Task: estimate the GLLB-SC result for PbMg2SeTe2 in Cm, No. 8 (on the lattice of PbCd2SeTe2).
Answer: electron effective mass 0.70 m_e

Task: estimate the r²SCAN result for AgAlSiO4 in I-4.
Answer: density 4.016 g/cm³, mean distance to the nearest neighbour 1.758 Å, lattice constant a 4.922 Å, lattice constant c 7.748 Å and mean distance from the O site to its 3 nearest neighbours 1.932 Å